Computed values

C<sub>5</sub>N<sub>4</sub> (R3c), (11-20) plane strained biaxially by +1% by HSE06+BSE => binding energy of the lowest direct exciton 3.358 eV, energy of the lowest bright exciton 5.454 eV, onset of strong absorption (10 per μm) 5.326 eV, reflectance at 589 nm 6.096 %, refractive index at 589 nm 1.656
tetragonal strontium carbide (I4/mmm), (110)-plane biaxial strain: +2.4%, cell clamped out of plane by HSE06+BSE => binding energy of the lowest direct exciton 0.769 eV, refractive index at 589 nm with excitons 1.976
fcc argon, (111) plane strained biaxially by +0.8% by HSE06+BSE => binding energy of the lowest direct exciton 2.484 eV, energy of the lowest bright exciton 7.694 eV, refractive index at 589 nm with excitons 1.392 [measured: unstrained Ar (solid, Fm-3m): exciton binding energy = 2.08 eV (20 K, n = 1 exciton, including central cell correction, vacuum ultraviolet reflectance), refractive index = 1.29 (20 K)]
C<sub>6</sub>H<sub>5</sub>FN<sub>2</sub> (P-1), pressure: 6 GPa by HSE06+BSE => binding energy of the lowest direct exciton 1.263 eV, energy of the lowest bright exciton 3.288 eV, refractive index at 589 nm with excitons 2.026
zircon-type yttrium orthovanadate, pressure: 3 GPa by HSE06+BSE => binding energy of the lowest direct exciton 1.031 eV, energy of the lowest bright exciton 3.984 eV, refractive index at 589 nm with excitons 2.125 [measured: YVO4 (I41/amd) at ambient pressure: refractive index = 1.97 (at 800 nm)]
cubic cadmium fluoride, uniaxial strain ε = -1.5% along [111] by G0W0+BSE => binding energy of the lowest direct exciton 0.703 eV, refractive index at 589 nm with excitons 1.627 [measured: unstrained CdF2 (fluorite, Fm-3m): refractive index = 1.576 (single crystal, at 589 nm)]
KRb3Pt2H4 (P-4m2), -1.6% uniaxial strain along [100] by HSE06+BSE => binding energy of the lowest direct exciton 1.326 eV
Ra<sub>2</sub>NaO<sub>6</sub>Br (Fm-3m), (001) plane strained biaxially by -1.5% by HSE06+BSE => binding energy of the lowest direct exciton 1.104 eV
M'-type lutetium tantalate, (100)-plane biaxial strain: +2%, cell clamped out of plane by HSE06+BSE (remark: doubtful) => binding energy of the lowest direct exciton 1.112 eV, energy of the lowest bright exciton 4.964 eV, refractive index at 589 nm with excitons 2.187
NaLiSrSiO4 (I-4), -1% biaxial strain in the (001) plane by G0W0+BSE => binding energy of the lowest direct exciton 0.763 eV, energy of the lowest bright exciton 6.693 eV, refractive index at 589 nm with excitons 1.747
C4H4Cl2 (P-1) by G0W0+BSE => binding energy of the lowest direct exciton 0.889 eV, energy of the lowest bright exciton 4.728 eV, refractive index at 589 nm with excitons 1.746
AgKC<sub>2</sub>N<sub>2</sub> (C2/m) by HSE06+BSE => binding energy of the lowest direct exciton 1.782 eV, energy of the lowest bright exciton 3.020 eV, refractive index at 589 nm with excitons 1.800 [measured: AgKC2N2 (P-31c): refractive index = 1.6035 (at 589 nm, greatest principal value)]
lead carbonate (PbCO<sub>3</sub>) (R32), with the lattice vectors of BaCO<sub>3</sub> by HSE06+BSE => binding energy of the lowest direct exciton 0.744 eV, energy of the lowest bright exciton 3.638 eV, refractive index at 589 nm with excitons 2.138 [measured: unstrained PbCO3 (cerussite, Pnma): refractive index = 2.08 (at 589 nm)]
Na<sub>2</sub>RbF<sub>3</sub> (Immm) by HSE06+BSE => binding energy of the lowest direct exciton 1.656 eV, energy of the lowest bright exciton 6.078 eV, refractive index at 589 nm with excitons 1.466
CaCrO4 (I41/amd) by HSE06+BSE => binding energy of the lowest direct exciton 2.199 eV, energy of the lowest bright exciton 2.006 eV
Mg2C3 (C2/m) by HSE06+BSE => binding energy of the lowest direct exciton 0.290 eV, energy of the lowest bright exciton 2.817 eV, refractive index at 589 nm with excitons 2.880